Computed values

compound	space group	functional	driving force (−ΔE) for reaction with solid copper [eV per Cu atom]	first-step mass gain due to Cu uptake [%]
MoLaN3	C2/c	r2SCAN	0.00	0.0